DFT results

Compound	Space group	System	Method	Remark	Result
Co7NiTi4	P2/m	-	OFR2	-	volume 11.8 Å^3/atom
strontium fluoride (110) [Fm-3m]/RbErS2(10-14) [R-3m] heterojunction, fit 2	-	-	r²SCAN+rVV10 with HSE06 band edges	4f levels left out	VBM of SrF2 relative to RbErS2 -4.76 eV; CBM of SrF2 relative to RbErS2 1.15 eV
zinc tin phosphide (110) [I-42d]/AlGaAs2(100) [P-4m2] [zincblende (110)] heterojunction	-	-	HSE06 hybrid DFT	not checked against measurements	VBM of ZnSnP2 relative to AlGaAs2 -0.09 eV; CBM of ZnSnP2 relative to AlGaAs2 -0.13 eV
CdIn4Sb4Se	R3m	-	r2SCAN meta-GGA	-	net magnetization 0.00 Bohr magnetons per atom
CdCu4S8Si2Zn	P-42m	-	r²SCAN, without spin-orbit coupling, averaged at 300 K, over all directions	-	average hole effective mass 1.11 m₀
RuBi2AlO6	R-3	-	DFT (PBEsol)	-	crystal density 9.288 g/cm³; mean distance to the closest neighbouring atom 2.021 Å; unit cell dimension a 5.590 Å; unit-cell edge length c 12.73 Å; average distance from the Ru site to its 6 nearest neighbors 2.050 Å
O2SbSc2	I4/mmm	-	SevenNet-l3i5 (machine-learned potential)	without LO-TO splitting	maximum zone-center phonon frequency (no LO-TO splitting) 504 1/cm
F5Mn3O	C2/m	-	r²SCAN+U	-	hole effective mass along b 4.4 m₀; m_h at 6° to [001] 4.6 m₀; hole effective mass at 6° from the normal to the bc plane 49 m₀
InSnZr	Cmcm	-	r²SCAN, from the Fermi surface	-	mean plasma frequency 4.33 eV
Cs6O	Fd-3m	wavelength: 633, thickness: 10	r2SCAN meta-GGA	-	colour coordinate a* 22; b* value 28; chroma 35; integrated solar absorptance A_sol of an optically flat surface 55 %; T_vis (daylight, 10 nm thick film) 94 %; spectral width of the hyperbolic region 0.00 eV
CaLa2TiO6	P21/c	at 300 K	r2SCAN meta-GGA	-	κ_L along a 3.1 W/m-K; κ_L,b 2.6 W/m-K; phonon thermal conductivity parallel to c 3.1 W/m-K
CoSe3TlZr	P2_1/m	-	r²SCAN+rVV10	-	effective electron mass in the b direction 0.39 m₀; effective electron mass m*_e (∥ [101]) 2.1 m₀; effective electron mass at 6° to the [10−1] direction 2.8 m₀